cubic Mo5Nb3 in Im-3m | r²SCAN | calculated bandgap energy 0.00 eV
tetragonal Zn4Pt2La in P4_2/mnm | r²SCAN | average volume per atom 17.6 Å³ per atom
tetragonal PtRh in I4_1/amd | HSE | lowest q = 0 optical phonon frequency ν_opt (minus sign if imaginary) 58.17 cm-1
Zr8Co3Cu in C222 | r²SCAN | magnetic moment per atom 0.10 μB per atom
triclinic C8H32N4O16P4 in P-1 | r2SCAN+rVV10 | electron effective mass m* 0.81 m₀
Ti3Pt4Sb4 in I-42m | r2SCAN+SOC (remark: The undoped crystal's own electrons and holes change the coefficient by 10 μV/K or more up to 10¹⁹ per cm³ at 900 K, and the second set's often at heavier doping and lower temperature too. Those values hang on the gap, and on giving electrons and holes the same relaxation time. HSE06 gives these bands a gap of 1.37 eV) | thermopower S (undoped, a direction, 600 K) 130 uV/K | thermopower S (undoped, a direction, 900 K) 102 uV/K | intrinsic Seebeck coefficient along the c axis at 600 K -143 uV/K | intrinsic Seebeck coefficient along the c axis at 900 K 7 uV/K
tetragonal Zr5BN4 in I4/m | Meep, on r2SCAN | wire grid polariser extinction ratio (ER) at 365 nm 13.9 dB | WGP transmittance T at λ = 365 nm 69 %
cubic diamond (C), S_C-C_i | HSE (remark: the host may rearrange around S_C–C_i(-1)) | binding energy of the complex (energy released on pairing) for S_C^0 + C_i^-1 ⇌ (S_C–C_i)^-1 5.61 eV